delafossite CuAlO2 [R-3m], temperature: 300 | DFT (r2SCAN) | lattice thermal conductivity along the most conductive direction at 300 K (BTE, r2SCAN) 72.42 W m⁻¹ K⁻¹ | average lattice thermal conductivity κL at 300 K without isotope scattering (Boltzmann transport equation, r2SCAN) 62.44 W m⁻¹ K⁻¹ | four-phonon contribution to the total scattering rate of heat-carrying phonons at 300 K (BTE, r2SCAN) 9.9 % | cutoff MFP giving half of the total lattice thermal conductivity at 300 K by the BTE with the r2SCAN meta-GGA 81.9 nm | c-axis phonon thermal conductivity κph at T = 300 K (Boltzmann transport equation, r²SCAN meta-GGA) 72.42 W m⁻¹ K⁻¹ [observed: thermal conductivity 3.5 W/(m K) (delafossite, 298 K, bulk material)]
HfGeO4 (hafnium germanate) [#65], temperature: 300, grain: 20 | DFT (r2SCAN) | lattice thermal conductivity along the most conductive direction at 300 K (BTE, r2SCAN) 25.01 W m⁻¹ K⁻¹ | average lattice thermal conductivity κL at 300 K without isotope scattering (Boltzmann transport equation, r2SCAN) 21.08 W m⁻¹ K⁻¹ | four-phonon contribution to the total scattering rate of heat-carrying phonons at 300 K (BTE, r2SCAN) 4.0 % | cutoff MFP giving half of the total lattice thermal conductivity at 300 K by the BTE with the r2SCAN meta-GGA 51.0 nm | κ_lat along the a axis at 300 K from the phonon Boltzmann equation in r2SCAN 16.80 W m⁻¹ K⁻¹ | b-axis lattice thermal conductivity at 300 K from the Boltzmann transport equation with r2SCAN 20.83 W m⁻¹ K⁻¹
AlSiTe3 [#162] | r²SCAN+rVV10 | lattice thermal conductivity along the most conductive direction at 300 K (BTE, r2SCAN) 6.53 W m⁻¹ K⁻¹
CdBeO2 [I-42d] | DFT (r2SCAN) | lattice thermal conductivity along the most conductive direction at 300 K (BTE, r2SCAN) 9.13 W m⁻¹ K⁻¹